First-principles data

At the r2SCAN meta-GGA level, Na4PbS4 in P-42_1c shows a unit cell volume of 435.6 Å³, a number of atoms in the cell of 18 and a volume per atom of 24.20 Å³.

At the PET-MAD-S 1.6 (machine-learned potential) level, GaAlNAs in P3m1 shows a unit cell volume (Z = 1) of 66.03 Å³.

At the HSE06 hybrid DFT level, KTh2Se6 in Immm shows a unit cell volume of 521.1 Å³, a number of atoms in the cell of 18 and a volume per atom of 28.95 Å³.

According to r2SCAN+rVV10, NaSnCl3 in Pna2_1 has a unit cell volume (Z = 4) of 517.4 Å³.

According to rMS-RPBEl, BaSrAl2Ga2O8 in P-3 has a unit cell volume (14 atoms) of 204.2 Å³.

At the HSE06 hybrid DFT level, Ba2CdSb2 in Cmc2_1 shows a unit cell volume (20 atoms) of 767.5 Å³.

According to r2SCAN meta-GGA, SrPtAl6 in P4/mmm has a unit cell volume (Z = 1) of 159.6 Å³.

At the AM05 level, ZrPdGe in Pnma shows a unit cell volume of 201.3 Å³ and a number of formula units Z of 4.